First-principles data

CsKS2 (space group Imm2), on the lattice of CsRbS2
functional: GGA-PBEsol
calculated band-gap energy: 1.79 eV

Zn8SeTe7 (space group Pmm2), +2.4% shear strain between [100] and [001]
functional: HSE
calculated band-gap energy: 1.93 eV

CaAg2SnBr6 (space group R-3)
functional: r2SCAN+rVV10
calculated band-gap energy: 3.07 eV

ZnInAsTe (space group R3m)
functional: r²SCAN
calculated band-gap energy: 0.62 eV

BaSiF6 (space group Fm-3m), (001)-oriented surface, 12.8 Å film
functional: HISS+SOC
calculated band-gap energy: 9.45 eV

Ge5TeSe4 (space group C2/m)
functional: HSE
calculated band-gap energy: 0.34 eV

Nb6GeSb (space group Pm-3)
functional: HSE
calculated band-gap energy: 0.00 eV

Ba3Ti3O6(BO3)2 (space group P-62m)
functional: G0W0 with spin-orbit coupling
calculated band-gap energy: 4.13 eV

Na3Ca2SbS6 (space group C2/m)
functional: HSE
calculated band-gap energy: 1.90 eV

Ag2CuPS4 (space group I-42m)
functional: r²SCAN
calculated band-gap energy: 1.17 eV

MnCo5Ni2 (space group I4/mmm)
functional: GGA-PBEsol
calculated band-gap energy: 0.00 eV

SnGeSe4 (space group C2/m)
functional: HSE06+D3(BJ)
calculated band-gap energy: 0.81 eV

Ca2LaTaO6 (space group R-3), -1.6% biaxial strain in the (0001) plane
functional: optB88-vdW
calculated band-gap energy: 3.99 eV

La2NiAl10 (space group I4/mmm)
functional: r²SCAN
calculated band-gap energy: 0.00 eV

CdSiBi2 (space group I-42d), +1% uniaxial strain along [100]
functional: DFT-LDA
calculated band-gap energy: 0.00 eV

ScGaWO6 (space group P-31c)
functional: GW (G0W0 from r2SCAN)
calculated band-gap energy: 3.84 eV

Rh2Co3Ni (space group C2/m), +2% uniaxial strain along [001], other dimensions held
functional: TM
calculated band-gap energy: 0.00 eV

(NH4)2Mg3(SO4)3(OH)2·2H2O (space group Cmc21)
functional: r2SCAN+rVV10
calculated band-gap energy: 5.92 eV

wollastonite-type CaGeO3
functional: r2SCANh
calculated band-gap energy: 5.22 eV

Zn2STe (space group I-42d)
functional: TASK
calculated band-gap energy: 2.92 eV
observed: ZnS0.5Te0.5 (alloy): band gap = 2.36 eV

InGaSe2Te (space group Cm), -2.25% biaxial strain in the (001) plane, other dimensions held
functional: HSE06+D3(BJ)
remark: doubtful: the run may have ended in a false, metastable or unconverged electronic or spin state
calculated band-gap energy: 0.20 eV

Mg2CdZnO4 (space group R-3m), at 5 GPa
functional: r2SCANh
calculated band-gap energy: 3.40 eV

CsCu(SO4)2 (space group C2/m)
functional: HSE
calculated band-gap energy: 1.86 eV

Au5SiSb (space group P4/mmm)
functional: r²SCAN
calculated band-gap energy: 0.00 eV

FrInBi2 (space group C2/c)
functional: HSE
calculated band-gap energy: 0.00 eV

AcFBrI (space group R3m), 2D sheet, 1 layer
functional: HSE06+D3(BJ)
calculated band-gap energy: 4.68 eV

YSc2Zn6 (space group P6/mmm)
functional: r²SCAN
calculated band-gap energy: 0.00 eV

NbHfTaC3 (space group Imm2), on the lattice of VHfTaC3
functional: HSE
calculated band-gap energy: 0.00 eV

SnIr2S5 (space group P2/m)
functional: HSE
calculated band-gap energy: 1.75 eV

Ca2TeBr2 (space group P-3m1)
functional: HSE
calculated band-gap energy: 3.39 eV

RbFeMo2O8 (space group P-3m1)
functional: HSE
calculated band-gap energy: 3.92 eV

Sc2AlHg (space group Fm-3m), on the lattice of Sc2AlIn
functional: MS2
calculated band-gap energy: 0.00 eV